DFT results

Q: What does DFT-r2SCAN give for Ba₂InGe (P2₁/m)?
A: The bulk over shear modulus is 1.60, the longitudinal sound speed is 3.17 km/s, the transverse sound speed is 1.85 km/s, the mean sound speed is 2.05 km/s, the Debye temperature is 183 K and the minimum lattice thermal conductivity is 0.34 W/(m K).

Task: estimate the DFT-r2SCAN result for anti-ThCr2Si2-type Dy₂BiO₂ (remark: metallic, and in good metals electrons carry most of the heat).
Answer: bulk over shear modulus 2.09, longitudinal sound speed 3.70 km/s, transverse sound speed 2.00 km/s, mean sound speed 2.23 km/s, Debye temperature 244 K and minimum lattice thermal conductivity 0.58 W/(m K)

Q: What does r²SCAN+rVV10 give for La₄CBiSb (Cmcm) (remark: metallic, and in good metals electrons carry most of the heat)?
A: The bulk over shear modulus is 2.50, the longitudinal sound speed is 3.57 km/s, the transverse sound speed is 1.82 km/s, the mean sound speed is 2.04 km/s, the Debye temperature is 194 K and the minimum lattice thermal conductivity is 0.41 W/(m K).

Task: estimate the r²SCAN+rVV10 result for YInTe2 (R3m).
Answer: bulk over shear modulus 1.80, longitudinal sound speed 3.20 km/s, transverse sound speed 1.81 km/s, mean sound speed 2.01 km/s, Debye temperature 185 K and minimum lattice thermal conductivity 0.36 W/(m K)

Q: What does DFT-r2SCAN give for Y₄CoRh₃ (P4/mmm) (remark: metallic, and in good metals electrons carry most of the heat)?
A: The bulk over shear modulus is 2.41, the longitudinal sound speed is 4.61 km/s, the transverse sound speed is 2.38 km/s, the mean sound speed is 2.67 km/s, the Debye temperature is 293 K and the minimum lattice thermal conductivity is 0.71 W/(m K).

Q: What does DFT-r2SCAN give for RhPt₃Si₄ (Pm) (remark: metallic, and in good metals electrons carry most of the heat)?
A: The bulk over shear modulus is 2.22, the longitudinal sound speed is 5.33 km/s, the transverse sound speed is 2.82 km/s, the mean sound speed is 3.16 km/s, the Debye temperature is 384 K and the minimum lattice thermal conductivity is 1.0 W/(m K).

Q: What does DFT-r2SCAN give for WPd₆Al (P4/mmm) (remark: metallic, and in good metals electrons carry most of the heat)?
A: The bulk over shear modulus is 2.38, the longitudinal sound speed is 5.18 km/s, the transverse sound speed is 2.69 km/s, the mean sound speed is 3.01 km/s, the Debye temperature is 366 K and the minimum lattice thermal conductivity is 0.98 W/(m K).

Task: estimate the DFT-r2SCAN result for Ca₂Ni₄CuGe₃ (P4̄m2) (remark: metallic, and in good metals electrons carry most of the heat).
Answer: bulk over shear modulus 3.17, longitudinal sound speed 4.98 km/s, transverse sound speed 2.35 km/s, mean sound speed 2.64 km/s, Debye temperature 313 K and minimum lattice thermal conductivity 0.85 W/(m K)